First-principles data

- LiAgGa2S4 (space group I-4): AM05 formation energy -0.73 eV per atom
- hexagonal MoSe2 (space group P-6m2): GW (G0W0 from r2SCAN) calculated band gap 1.38 eV [measured: MoSe2 (layer-type, P63/mmc): band gap 1.1 eV]
- cubic Hf2CoRh (space group Fm-3m): r2SCAN meta-GGA electrons per atom (filled shells, Hf 5d) 3.0, band centre from the Fermi level (filled shells, Hf 5d) -2.91 eV, electrons per atom (filled shells, Co 3d) 7.8, band centre from the Fermi level (filled shells, Co 3d) -2.58 eV, electrons per atom (filled shells, Rh 4d) 8.2, band centre from the Fermi level (filled shells, Rh 4d) -3.64 eV
- K2SrU2O7 (space group I4/mmm): r2SCAN+U formation energy -3.14 eV per atom